formula  space group  method  remark  result
Tm5AsS4  #71  DFT-r2SCAN  4f moments left out  net magnetic moment 0.00 μB per formula unit
GdPtCu2Zn2  #20  r²SCAN+rVV10  -  net moment 0.00 μB/formula unit
Y2TeS2  Immm  DFT-r2SCAN  -  magnetic moment 0.00 μB per formula unit
K3PaU3S8  #166  r²SCAN+rVV10  -  total spin moment 10.00 μB/formula unit
Zr3Pt4  #148  DFT-r2SCAN  -  total spin moment 0.00 μB per formula unit
Ba3PtV4(PO4)8  #1  r²SCAN+U  the magnetic order is undecided  net magnetic moment per f.u. 4.00 μB
Ba3HfTiMnO9  #156  DFT-PBEsol  another spin order may be lower  magnetic moment per formula unit 3.0 μB
InNbCu4  #216  SCAN  another spin order may be lower  net magnetic moment per f.u. 1.91 μB
Li2NpAs2  #139  DFT-PBE  -  net magnetic moment 0.00 μB/formula unit
Fe3In4  #12  DFT-PBEsol  another spin order may be lower  net moment 6.40 μB/formula unit
LiInSe2  #166  DFT-r2SCAN  -  net magnetic moment 0.00 μB/formula unit
alpha-Sr3(PO4)2  R-3m  DFT-r2SCAN  -  total spin moment per formula unit 0.00 μB
IrPd2  Cmcm  DFT-r2SCAN  -  magnetic moment per formula unit 0.00 μB
stannite-type Cu2CdSiTe4  -  r²SCAN+rVV10  -  net magnetic moment per f.u. 0.00 μB
TiP2O7  #43  r²SCAN+rVV10  -  magnetic moment 0.00 μB per formula unit
TiVBe4  P-3m1  DFT-r2SCAN  -  net moment per formula unit 0.00 μB